When Rb2TlInBr4 (P2/m) (on the lattice of K2TlInBr4) is calculated with mTASK, the calculated direct band gap is 5.000 eV.